Simulation summary

Sn2Mg5Sc2C (R-3m, No. 166)
functional: DFT (PBEsol)
cell volume V (hexagonal axes, 30 atoms): 633.9 Å³

Fe (I4/mmm, No. 139)
functional: DFT (PBE)
cell volume V (2 atoms): 21.53 Å³

InLiO2 (R-3m, No. 166)
functional: DFT (r2SCAN)
cell volume V (hexagonal axes): 130.7 Å³
number of formula units Z: 3

Hg2Cd2PbSe5 (I-4m2, No. 119)
functional: DFT (PBEsol)
cell volume V: 607.1 Å³
number of atoms in the cell: 20

Al2InAs3 (Cc, No. 9)
functional: r2SCAN+rVV10
cell volume V: 583.7 Å³
number of formula units Z: 4

HfCu2Te3 (C2/m, No. 12)
functional: DFT (PBEsol)
cell volume V (Z = 4): 571.1 Å³
volume per atom: 23.80 Å³

C14 Laves phase Ni3Mo2Si
functional: DFT (r2SCAN)
cell volume V (Z = 2): 144.4 Å³
volume per atom: 12.03 Å³

TiPdCoO6 (P312, No. 149)
functional: r2SCAN+U
cell volume V (9 atoms): 88.02 Å³

RbCu2I3 (Cmcm)
functional: DFT (r2SCAN)
cell volume V: 833.5 Å³
number of formula units Z: 4

Ga2InP2Sb (Cm, No. 8)
functional: r2SCAN+rVV10+SOC
cell volume V: 589.9 Å³
number of atoms in the cell: 24

TaCd2ScO6 (P4/mmm, No. 123)
functional: DFT (r2SCAN)
cell volume V (10 atoms): 128.5 Å³
volume per atom: 12.85 Å³

chalcopyrite-type LiPN2
functional: PET-OMat-S (machine-learned potential)
cell volume V: 151.7 Å³
number of formula units Z: 4

PdAgNb4 (Cmmm, No. 65)
functional: hybrid DFT (HSE06)
cell volume V (Z = 2): 204.4 Å³

AlGaSe3 (R-3, No. 148)
functional: DFT (PBEsol)
cell volume V (hexagonal axes, 30 atoms): 623.9 Å³
volume per atom: 20.80 Å³

ordered Mg2Hf0.5Zr0.5Pb (P4/mmm, No. 123)
functional: hybrid DFT (HSE06)
cell volume V (8 atoms): 174.5 Å³

CuInSiS4 (I-4)
functional: MACE-MPA-0 (machine-learned potential)
cell volume V (14 atoms): 311.8 Å³